{"compound": "AgAu5TaNbS8", "space_group": "P-4m2", "method": "PET-MAD-S 1.6 (machine-learned potential)", "volume of the unit cell [Å³]": 414.7, "number of formula units Z": 1}
{"compound": "CaAc2HfO6", "space_group": "P21/c", "method": "DFT (r2SCAN)", "volume of the unit cell [Å³]": 303.4, "number of formula units Z": 2}
{"compound": "Cd4S3Se", "space_group": "Pmc21", "method": "PET-OMat-S (machine-learned potential)", "volume of the unit cell [Å³]": 432.9, "number of atoms in the cell": 16}
{"compound": "Li3Ba3Lu2BiO9", "space_group": "C2221", "method": "DFT (r2SCAN)", "volume of the unit cell (Z = 4) [Å³]": 1052, "volume per atom [Å³]": 14.61}
{"compound": "SrPbZr2O6", "space_group": "I-42m", "method": "DFT (r2SCAN)", "volume of the unit cell [Å³]": 280.6, "number of atoms in the cell": 20}
{"compound": "Ga5AlSb4As2", "space_group": "P3m1", "method": "DFT-PBEsol", "volume of the unit cell [Å³]": 324.3, "number of formula units Z": 1, "volume per atom [Å³]": 27.03}
{"compound": "BaAg2Ga", "space_group": "R-3m", "method": "AM05", "volume of the unit cell (hexagonal axes) [Å³]": 311.6, "number of atoms in the cell": 12}
{"compound": "YZnInTe3", "space_group": "Cmcm", "method": "r2SCAN+rVV10", "volume of the unit cell (Z = 4) [Å³]": 739.9}
{"compound": "Ag2GaBSe4", "space_group": "Ama2", "method": "DFT-PBEsol", "volume of the unit cell [Å³]": 696.9, "number of atoms in the cell": 32}
{"compound": "HfTiNbPd", "space_group": "Cmm2", "method": "DFT (r2SCAN)", "volume of the unit cell [Å³]": 141.2, "number of atoms in the cell": 8}
{"compound": "PbCd2HgSe4", "space_group": "Aem2", "method": "DFT (r2SCAN)", "volume of the unit cell (Z = 4) [Å³]": 1012, "volume per atom [Å³]": 31.63}
{"compound": "HfZr2NbO8", "space_group": "P-4m2", "method": "SevenNet-0 (machine-learned potential)", "volume of the unit cell [Å³]": 137.2, "number of formula units Z": 1, "volume per atom [Å³]": 11.44}